hexagonal Sc$_{4}$InSnC$_{2}$ in P$\bar{6}$m2, #187 by r²SCAN+SOC => unit cell volume 147.0 Å³, number of formula units Z 1
rhombohedral K$_{2}$Na$_{2}$ZnAs$_{2}$ in R$\bar{3}$m, #166 by r²SCAN+rVV10 => unit cell volume (hexagonal axes) 647.9 Å³, number of formula units Z 3
rhombohedral InGaRu$_{2}$O$_{6}$ in R32, #155 by DFT-r2SCAN => unit cell volume (hexagonal axes) 658.8 Å³, number of atoms in the cell 60
TiVS3 in R-3 by DFT-r2SCAN => unit cell volume (hexagonal axes, Z = 6) 535.8 Å³
tetragonal La$_{2}$Pd$_{2}$PSbO$_{2}$ in P4mm, #99 by optPBE-vdW => unit cell volume 157.0 Å³, number of formula units Z 1, volume per atom 19.63 Å³
trigonal trimagnesium dibismuthide by r²SCAN+D4 => unit cell volume (5 atoms) 137.8 Å³, volume per atom 27.57 Å³
trigonal SrSi$_{2}$ (strontium disilicide) in P$\bar{3}$m1, #164 by vdW-DF-C09 => unit cell volume 69.39 Å³, number of formula units Z 1
rhombohedral Sr$_{4}$AlSi$_{7}$ in R3, #146 by DFT-r2SCAN => unit cell volume (hexagonal axes) 858.6 Å³, number of atoms in the cell 36